Cs₂KPb₃Po(CO₃)₂F₃ (P3m1, trigonal) by HSE06 with spin-orbit coupling -> HSE06+SOC band gap 0.19 eV, HSE06+SOC band gap indirectness (E_dir − Eg) 0.00 eV
Bi₂(CO₃)F₄ (Ama2, orthorhombic) by HSE06 with spin-orbit coupling -> HSE06+SOC band gap 4.71 eV, HSE06 spin splitting at the valence band maximum 14 meV, conduction-band-edge spin splitting calculated with HSE06 9 meV, HSE06 linear spin-splitting constant α_CBM 0.15 eV Å, proportion of Rashba-type spin texture at the CB edge calculated with HSE06 18 %, fraction of the CBM spin texture along a single axis (HSE06) 88 %